DFT results

| compound | space group | functional | result |
|---|---|---|---|
| ScInN2 | P4/mmm | PET-MAD-S 1.6 (machine-learned potential) | unit-cell volume 47.92 Å³; number of formula units Z 1 |
| K2V3O8 | P1 | r2SCAN | cell volume 207.9 Å³; number of formula units Z 1 |
| Sr3MgO4 | No. 221 | PBEsol | conventional cell volume 124.0 Å³; number of formula units Z 1 |
| MgSn2S2Se | No. 139 | HSE06 | unit-cell volume (12 atoms) 286.7 Å³; volume per atom 23.89 Å³ |